NaTl-type NaIn
functional: PET-OMat-S (machine-learned potential)
heat of formation: -0.14 eV atom⁻¹